Simulation summary

TaNbC [#156], neutral vacancy on the C sublattice (V(C)) by r2SCAN with the RPA's correction -> RPA-corrected carbon vacancy formation energy 3.43 eV